r2SCAN with HSE06 band edges predicts that Mg vacancy in Mg6TiO8 (space group Fm-3m) (in the growth that favours it most) has a formation energy (charge +2, Fermi level at VBM) of 3.04 eV, a formation energy (charge -1, Fermi level at VBM) of 4.84 eV and a formation energy (charge -2, Fermi level at VBM) of 6.69 eV.
r2SCAN predicts that TiMg3SrN4 (space group Cm) (temperature: 300 K) has a lattice heat conductivity of 8.9 W m-1 K-1, a kL (no isotope scattering) of 9.1 W m-1 K-1, a phonon thermal conductivity for a grain size of 100 nm of 6.0 W m-1 K-1, a lattice heat diffusivity of 3.8 mm²/s, a ρc_v of 2.32 MJ/(m³ K) and a Cv-weighted anharmonic phonon linewidth as % of frequency of 1.1.
PBEsol, with HSE06's band energies predicts that AlGaP2 (space group P-4m2) (carriers: electrons) has an acoustic phonon contribution to electron resistivity (to the nearest 5%) of 35 %, an electron density-of-states effective mass (HSE06) of 1.05 m_0 and an electron valley factor of 3.2.
r2SCAN gives AuCu2Ca5 (space group I4/mcm) an optical reflectivity R at 450 nm of 62 %, an optical reflectivity R at 550 nm of 67 %, an optical reflectivity R at 633 nm of 70 % and an optical reflectivity R at 650 nm of 70 %.
r2SCAN gives ZrB (space group Pnma) a ρλ product along the least favorable axis of 18.1 ×10⁻¹⁶ Ω m².
HSE06 predicts that MnBiKCl6 (space group P-31c) has a calculated electronic band gap of 4.7 eV.
HSE06+D3(BJ) gives Sn4HfS4Se6 (space group P3m1) a calculated electronic band gap of 1.2 eV.
r2SCAN+U+rVV10 and HSE06 gives NH4NiPO4·H2O (space group Pmn21) a clamped-ion dielectric permittivity ε(∞) of 2.66, a refractive index of 1.63, a birefringence δ of 0.053, an optical reflectivity at photon energies below Eg of 0.057, an αe of 9.66 Å³ per formula unit and a highest polar LO phonon frequency of 3584 cm-1.
r2SCAN predicts that In migration by the interstitial mechanism in BAs (space group F-43m) (zinc-blende, charge +1) (remark: In r2SCAN another form that isn't compact lies up to 0.4 eV below the one that the barrier counts from) has a migration energy along at least the [1 0 0] direction of 2.36 eV.
r2SCAN+U+rVV10 gives NiS2O6F2 (space group P-3) a net magnetization of 0.2 μ_B/atom.
r2SCAN+rVV10 gives FeGe2C6P6 (space group P-31m) (remark: without LO-TO splitting) a highest phonon wavenumber at q = 0 (without LO–TO splitting) of 1285 cm-1.
r2SCAN gives IrCoRbS3 (space group P21/m) an electron mass 3° off the [101] direction of 5.0 m_0 and an electron effective mass along the b axis of 18 m_0.
r2SCAN+rVV10 predicts that BeAlAsSe (space group R3m) has a ΔEf of -0.7 eV atom⁻¹.
r2SCAN+U+rVV10 predicts that NiRe2O8·4H2O (space group P-1) has a C24 of 4.5 GPa, a C25 of -0.9 GPa, a C26 of -10.5 GPa, a C34 of -5.6 GPa, a C35 of 2.7 GPa and a C36 of -10.3 GPa.
HSE06 gives the point defect Y_Zr in amorphous O0.6667Zr0.1667Si0.1667 (remark: this method missed its lab check; a learned potential made the glass) a site-to-site standard deviation of the vertical transition level (0 → -1) relative to the valence band maximum of 0.43 eV.
SCAN predicts that SnMn3 (space group P63/mmc) has a ΔEf of 0.0 eV atom⁻¹.
HSE06 gives KRb2At3 (space group P-3m1) a calculated electronic band gap of 3.9 eV.
HSE06 gives H vacancy in C15H13ClN2O2S (space group P-1) (site 2i at 0.37 0.48 0.38) (remark: further charges may be stable) a (0/-) acceptor level above the valence band of 1.03 eV and a (0/-) acceptor level below the conduction band of 2.03 eV.
r2SCAN+rVV10 predicts that amorphous HfMgAlOxNy (Hf:Mg:Al = 74:19:7, O:N = 52:48) (remark: a learned potential made the glass) has a mass density (ρ) of 8.62 g cm⁻³.
r2SCAN gives IrZnBaO5 (space group C2/c) a size of the spin moment per iridium atom with spin-orbit interaction included of 0.93 μ_B.
r2SCAN+D3 predicts that lithium nitrate (space group R-3c) has a cell length a of 4.653 Å and a cell parameter along the c axis of 14.818 Å. Measurements on it find a = 4.692, c = 15.206 Å (calcite type (NaNO3 structure), hexagonal cell, 293 K).
r2SCAN predicts that Mg3BaO4 (space group P63/mmc) has a net magnetization of 0.0 μ_B/atom.
r2SCAN+rVV10 gives BiCa2Sr2SbO (space group I4mm) a ΔEf of -1.9 eV atom⁻¹.
r2SCAN predicts that CsMgH3 (space group R-3m) (at 300 K) has an ω at 50% κph accumulation of 38 cm-1 and an ω at 90% κph accumulation of 71 cm-1.
r2SCAN gives the Mössbauer signal from 193Ir nuclei in Al4GaIr (space group I41/amd) an iridium isomer shift referenced to metallic iridium of 1.24 mm/s.
r2SCAN gives lanthanum oxide nitrate (space group Pmmn) a volume per atom of 13 Å3/atom.
r2SCAN predicts that Rh4Mg3Si (space group I4/mmm) has an intrinsic resistivity at 300 K of 5 uOhm cm.
r2SCAN+rVV10 gives Fr2HF (space group I41/amd) an in-plane (ab) electron effective mass of 0.54 m_0 and a conduction-band effective mass along c of 1.0 m_0.
r2SCAN+rVV10 predicts that the (100) facet of SnSr2BaO (space group P4/mmm) (BaSrO-terminated, with SrSn beneath and, on the other side, SrSn-terminated, with BaSrO beneath) has a surface energy averaged over both terminations of 0.87 J/m2 and a directionally averaged mean tensile surface stress f of 1.0 N/m.
r2SCAN predicts that GaAuSb (space group P-1) has an ε1 at 633 nm of -20 and an ε2 at 633 nm of 30.
r2SCAN predicts that Ru3Ti2Ge (space group Cmmm) has an absorption cross section per particle volume (C_abs/V) for a small sphere immersed in water, 400 to 700 nm of 6.0 μm²/μm³ and an absorption cross section per particle volume (C_abs/V) for a small sphere immersed in water, 700 to 1350 nm of 1.8 μm²/μm³.
r2SCAN gives IrLaB (space group P21/c) a calculated electronic band gap of 0.0 eV.